Computed values

At the MACE-MPA-0 (machine-learned potential) level, MnPt5Ni6 (P4/mmm) shows a unit cell volume (12 atoms) of 158.8 Å³.